{"compound": "alpha-magnesium sulfate", "system": "aluminum-for-magnesium substitution", "method": "r2SCAN with HSE06 band edges", "remark": "further charges may be stable", "zero phonon line (hole capture at charge 0) [eV]": 4.81, "relaxation energy (hole capture at charge 0) [eV]": 3.26, "mean phonon energy (hole capture at charge 0) [meV]": 66, "lower bound on the Huang Rhys factor (hole capture at charge 0)": 49.8, "classical barrier to nonradiative capture (hole capture at charge 0) [eV]": 0.18, "emission peak if radiative (hole capture at charge 0) [eV]": 1.55}
{"compound": "Na2PtH6", "space_group": "#225", "system": "hydrogen self-interstitial", "method": "r2SCAN with HSE06 band edges", "zero phonon line (hole capture at charge -1) [eV]": 3.80, "relaxation energy (hole capture at charge -1) [eV]": 0.70, "emission peak if radiative (hole capture at charge -1) [eV]": 3.09}
{"compound": "β-indium monoselenide", "space_group": "#194", "system": "fluorine-for-selenium substitution", "method": "r2SCAN+rVV10 with HSE06 band edges", "remark": "further charges may be stable", "zero phonon line (hole capture at charge -1) [eV]": 0.79, "relaxation energy (hole capture at charge -1) [eV]": 0.36, "mean phonon energy (hole capture at charge -1) [meV]": 16, "lower bound on the Huang Rhys factor (hole capture at charge -1)": 23.5, "classical barrier to nonradiative capture (hole capture at charge -1) [eV]": 0.13, "emission peak if radiative (hole capture at charge -1) [eV]": 0.43}
{"compound": "wolframite-type GaTaO4", "space_group": "P2/c", "system": "Ga on Ta's site", "method": "r2SCAN with HSE06 band edges", "remark": "further charges may be stable", "zero phonon line (electron capture at charge -1) [eV]": 3.36, "relaxation energy (electron capture at charge -1) [eV]": 1.20, "mean phonon energy (electron capture at charge -1) [meV]": 54, "lower bound on the Huang Rhys factor (electron capture at charge -1)": 22.3, "classical barrier to nonradiative capture (electron capture at charge -1) [eV]": 0.97, "emission peak if radiative (electron capture at charge -1) [eV]": 2.16}
{"compound": "MgMo3S4", "space_group": "#2", "system": "sulfur vacancy, 2i Wyckoff site with reduced coordinates (0.4, 0.21, 0.14)", "method": "r2SCAN with HSE06 band edges", "zero phonon line (hole capture at charge -1) [eV]": 1.47, "relaxation energy (hole capture at charge -1) [eV]": 0.38, "mean phonon energy (hole capture at charge -1) [meV]": 16, "lower bound on the Huang Rhys factor (hole capture at charge -1)": 23.0, "classical barrier to nonradiative capture (hole capture at charge -1) [eV]": 0.79, "emission peak if radiative (hole capture at charge -1) [eV]": 1.09}
{"compound": "monoclinic YAM", "system": "aluminum self-interstitial", "method": "r2SCAN with HSE06 band edges", "remark": "further charges may be stable", "zero phonon line (hole capture at charge 0) [eV]": 5.49, "relaxation energy (hole capture at charge 0) [eV]": 1.19, "mean phonon energy (hole capture at charge 0) [meV]": 64, "lower bound on the Huang Rhys factor (hole capture at charge 0)": 18.4, "classical barrier to nonradiative capture (hole capture at charge 0) [eV]": 3.88, "emission peak if radiative (hole capture at charge 0) [eV]": 4.30}
{"compound": "ScInS3", "space_group": "Cmc21", "system": "S vacancy, site 4a at 0 0.27 0.27", "method": "r2SCAN+rVV10 with HSE06 band edges", "remark": "further charges may be stable", "zero phonon line (hole capture at charge +1) [eV]": 1.72, "relaxation energy (hole capture at charge +1) [eV]": 1.78}
{"compound": "BaZn2(PO4)2", "space_group": "P21/c", "system": "Ba on Zn's site, site 4e at 0.43 0.07 0.71", "method": "r2SCAN with HSE06 band edges", "zero phonon line (electron capture at charge +1) [eV]": 4.86, "relaxation energy (electron capture at charge +1) [eV]": 1.46, "mean phonon energy (electron capture at charge +1) [meV]": 70, "lower bound on the Huang Rhys factor (electron capture at charge +1)": 20.8, "classical barrier to nonradiative capture (electron capture at charge +1) [eV]": 1.98, "emission peak if radiative (electron capture at charge +1) [eV]": 3.40}
{"compound": "Mg2P2Se6", "space_group": "R-3", "system": "Cl on Se's site", "method": "r2SCAN+rVV10 with HSE06 band edges", "zero phonon line (electron capture at charge 0) [eV]": 1.65, "relaxation energy (electron capture at charge 0) [eV]": 0.69, "mean phonon energy (electron capture at charge 0) [meV]": 29, "lower bound on the Huang Rhys factor (electron capture at charge 0)": 23.8, "classical barrier to nonradiative capture (electron capture at charge 0) [eV]": 0.34, "emission peak if radiative (electron capture at charge 0) [eV]": 0.96}
{"compound": "aragonite-type barium carbonate", "system": "sodium-for-barium substitution", "method": "r2SCAN with HSE06 band edges", "remark": "further charges may be stable", "zero phonon line (electron capture at charge 0) [eV]": 4.50, "relaxation energy (electron capture at charge 0) [eV]": 1.14, "mean phonon energy (electron capture at charge 0) [meV]": 69, "classical barrier to nonradiative capture (electron capture at charge 0) [eV]": 2.48, "emission peak if radiative (electron capture at charge 0) [eV]": 3.36, "emission width at 300 K (electron capture at charge 0) [eV]": 0.71}
{"compound": "alpha-zinc thioaluminate", "system": "europium-for-zinc substitution", "method": "r2SCAN with HSE06 band edges", "zero phonon line (electron capture at charge +1) [eV]": 2.22, "relaxation energy (electron capture at charge +1) [eV]": 0.28, "mean phonon energy (electron capture at charge +1) [meV]": 30, "classical barrier to nonradiative capture (electron capture at charge +1) [eV]": 3.32, "emission peak if radiative (electron capture at charge +1) [eV]": 1.94, "emission width at 300 K (electron capture at charge +1) [eV]": 0.30}
{"compound": "disilicon dinitride oxide", "space_group": "#36", "system": "gallium-for-silicon substitution", "method": "r2SCAN with HSE06 band edges", "remark": "further charges may be stable", "zero phonon line (electron capture at charge 0) [eV]": 5.18, "relaxation energy (electron capture at charge 0) [eV]": 0.99, "mean phonon energy (electron capture at charge 0) [meV]": 92, "lower bound on the Huang Rhys factor (electron capture at charge 0)": 10.8, "classical barrier to nonradiative capture (electron capture at charge 0) [eV]": 4.42, "emission peak if radiative (electron capture at charge 0) [eV]": 4.19}
{"compound": "ordered Cd0.2Zn0.8Se", "space_group": "#119", "system": "selenium-on-zinc antisite defect, Wyck. 4e, frac. coords [0, 0, 0.2]", "method": "r2SCAN with HSE06 band edges", "remark": "further charges may be stable", "zero phonon line (electron capture at charge +1) [eV]": 1.50, "relaxation energy (electron capture at charge +1) [eV]": 0.50, "mean phonon energy (electron capture at charge +1) [meV]": 21, "lower bound on the Huang Rhys factor (electron capture at charge +1)": 23.2, "classical barrier to nonradiative capture (electron capture at charge +1) [eV]": 0.51, "emission peak if radiative (electron capture at charge +1) [eV]": 1.00}
{"compound": "Ag2MgSiS4", "space_group": "#82", "system": "sulfur vacancy", "method": "r2SCAN with HSE06 band edges", "zero phonon line (electron capture at charge +2) [eV]": 1.65, "relaxation energy (electron capture at charge +2) [eV]": 0.70, "mean phonon energy (electron capture at charge +2) [meV]": 34, "lower bound on the Huang Rhys factor (electron capture at charge +2)": 20.7, "classical barrier to nonradiative capture (electron capture at charge +2) [eV]": 0.33, "emission peak if radiative (electron capture at charge +2) [eV]": 0.96}
{"compound": "tin(II) monofluorophosphate", "space_group": "#14", "system": "sulfur-for-fluorine substitution", "method": "r2SCAN+rVV10 with HSE06 band edges", "zero phonon line (electron capture at charge 0) [eV]": 2.73, "relaxation energy (electron capture at charge 0) [eV]": 1.14, "mean phonon energy (electron capture at charge 0) [meV]": 57, "classical barrier to nonradiative capture (electron capture at charge 0) [eV]": 0.55, "emission peak if radiative (electron capture at charge 0) [eV]": 1.59, "emission width at 300 K (electron capture at charge 0) [eV]": 0.67}
{"compound": "BaLaAuTeSe2", "space_group": "#63", "system": "zirconium-for-lanthanum substitution", "method": "r2SCAN+rVV10 with HSE06 band edges", "remark": "further charges may be stable", "zero phonon line (hole capture at charge 0) [eV]": 1.13, "relaxation energy (hole capture at charge 0) [eV]": 0.28, "mean phonon energy (hole capture at charge 0) [meV]": 18, "lower bound on the Huang Rhys factor (hole capture at charge 0)": 16.0, "classical barrier to nonradiative capture (hole capture at charge 0) [eV]": 0.64, "emission peak if radiative (hole capture at charge 0) [eV]": 0.85}